First-principles data

Hg2Be4S3Se3 in P3m1 | GW (G0W0@r²SCAN) | theoretical band gap 2.14 eV
hexaiodobenzene (periodobenzene) | GW (G0W0@r²SCAN) | theoretical band gap 3.08 eV
Fe-Ir-Mn-Ga compound FeIrMnGa in F-43m | HSE12s | theoretical band gap 0.00 eV
lead lanthanum chloride PbLa2Cl8 in C2/m | HSE06 | theoretical band gap 4.56 eV